Computed values

1. Fe3(SO4)2(OH)5·2H2O (P1, #1): r2SCAN+U+rVV10 stiffness matrix element C44 38.7 GPa, stiffness matrix element C55 32.8 GPa, stiffness matrix element C66 43.0 GPa, stiffness matrix element C14 -1.8 GPa, stiffness matrix element C15 -14.6 GPa, stiffness matrix element C16 -16.8 GPa
2. CaNi3Si2 (P6/mmm): r2SCAN stiffness matrix element C11 205 GPa, stiffness matrix element C12 77.8 GPa, stiffness matrix element C13 109 GPa, stiffness matrix element C33 312 GPa, stiffness matrix element C44 94.6 GPa
3. intermetallic BaIrZn2In (P4/mmm, #123): r2SCAN stiffness matrix element C11 179 GPa, stiffness matrix element C12 17.6 GPa, stiffness matrix element C13 10.9 GPa, stiffness matrix element C33 236 GPa, stiffness matrix element C44 7.3 GPa, stiffness matrix element C66 21.9 GPa
4. MnCoB (Pmma): r2SCAN stiffness matrix element C44 196 GPa, stiffness matrix element C55 159 GPa, stiffness matrix element C66 190 GPa
5. La(HCO2)3 (R3m, #160): r2SCAN stiffness matrix element C11 120 GPa, stiffness matrix element C12 63.4 GPa, stiffness matrix element C13 50.4 GPa, stiffness matrix element C33 114 GPa, stiffness matrix element C44 27.3 GPa, stiffness matrix element C14 -8.8 GPa
6. Sr2FeAlO6 (Fm-3m): r2SCAN+U stiffness matrix element C11 278 GPa, stiffness matrix element C44 135 GPa
7. intermetallic TiFeNi6 (P4/mmm, #123): r2SCAN stiffness matrix element C11 373 GPa, stiffness matrix element C12 95.5 GPa, stiffness matrix element C13 168 GPa, stiffness matrix element C33 302 GPa, stiffness matrix element C44 140 GPa, stiffness matrix element C66 67.9 GPa
8. Cd2AsCl2 (P2_1/c, #14): r2SCAN+rVV10 stiffness matrix element C11 73.3 GPa, stiffness matrix element C12 27.3 GPa, stiffness matrix element C13 34.2 GPa, stiffness matrix element C22 63.1 GPa, stiffness matrix element C23 31.5 GPa, stiffness matrix element C33 46.5 GPa